First-principles data

N12-SX gives Ag2PbS3 (Cmc21) (remark: doubtful: the gap is so narrow that the bands may be crossed or inverted) a calculated energy band gap of 0.09 eV.
r2SCAN + spin-orbit coupling predicts that KNO3 phase IV (Pnma) has a valence-band spin splitting of 0.00 meV, a spin-splitting parameter α of the valence band of 0.00 eV Å, a spin splitting of the conduction band of 0.00 meV and a conduction-band spin-splitting coefficient α of 0.00 eV Å.
GW (G0W0@r2SCAN) predicts that strontium platinum oxide (SrPtO3) (Imma) has a calculated energy band gap of 1.03 eV.
r2SCAN+U+rVV10 gives CsRb2MnBr5 (I4/mcm) a ΔE_hull of 7 meV per atom and a crystal density of 3.94 g cm⁻³.
HSE gives Sb2Te3 (C2/m) a calculated energy band gap of 0.52 eV. When Sb2Te3 (phase not stated) is measured, the band gap is 0.3 eV (approximate value, p-type).
GGA-PBEsol predicts that EuPdTl2 (Cmcm) has an electronic mean free path λ at T = 300 K weighted by contribution to the current of 6.6 nm and a conductivity spin polarization (σ_maj − σ_min)/(σ_maj + σ_min) of -7 %.
r2SCAN+U gives Fr3PuO4(OH)2·3H2O (C2/c) a magnitude of the spin contribution to the plutonium magnetic moment in the presence of SOC of 0.92 μ_B and a net spin moment with SOC of 0.96 μB per formula unit.
r²SCAN gives CaCO3-IIIb (P-1) a ΔE_hull of 0.0 meV per atom, a cohesive energy of the solid of 6.07 eV atom⁻¹ and a crystal density of 2.85 g cm⁻³. When CaCO3 (R-3c) is measured, the cohesive energy is 5.908 eV per atom (standard enthalpy of atomisation). When CaCO3 (calcite, R-3c) is measured, the density is 2.72 g/cm³.
r2SCAN+rVV10 predicts that barium rhodium phosphide (Ba6Rh2P) (C2/m) has a crystal density of 5.42 g cm⁻³.
r²SCAN gives lithium sodium lead chloride (LiNaPb2Cl6) (R3) (ordering with R3 symmetry, 12% of pairs unlike) an average volume per atom of 27.4 A^3/atom.
PET-OMat-S (machine-learned potential) gives Ba2Cu2CoO2S2 (I4/mmm) (P = 3 GPa) (remark: doubtful: it relaxed to a cell whose proportions differ from the given one's by over 8%; without LO-TO splitting) a highest Γ-point phonon frequency of 453 cm⁻¹.
r2SCAN+rVV10 predicts that Sc2TeSe2 (Fddd) has a bulk elastic modulus of 51 GPa.
r2SCAN with HSE06 band edges gives a Sm_Na center in sodium copper hydride (Na2CuH3) (Cmce) (8f (0, 0.05, 0.15)) a zero-phonon line (ZPL) for electron capture at q = +2 of 1.86 eV, a Franck–Condon relaxation energy on electron trapping by the +2 charge state of 0.71 eV, an average phonon energy for electron capture in charge state +2 of 52 meV, a classical electron capture barrier for charge state +2 of 0.47 eV, an emission peak energy for radiative electron capture in charge state +2 of 1.15 eV and a PL band width W(300 K) for electron capture by the +2 state of 0.52 eV.
r2SCAN+U gives Sr3Cr(BO3)3 (R-3) (at a temperature of 600 K) an a-axis κ_ph within one 100 nm crystallite of 1.4 W/mK, a lattice contribution to the thermal conductivity along b within one grain of size 100 nm of 1.4 W/mK and a lattice thermal conductivity along the c axis within a single 100 nm grain of 2.0 W/mK.
HSE gives lithium tungsten chloride (Li2WCl6) (R-3) a maximum magnitude of the atomic-sphere moment μ(W) of 1.23 μ_B.
r2SCAN+rVV10 shifted to the HSE06 gap predicts that K2AgAsBr6 (R-3) has a calculated E_onset − E_g of 0.94 eV, an optical absorption edge at 10 μm⁻¹ (direct transitions only) of 2.86 eV, a direct absorption coefficient at 589 nm of 0.00 per μm and an ideal solar cell efficiency for a 0.5 μm thick absorber with direct absorption only of 3.9 %.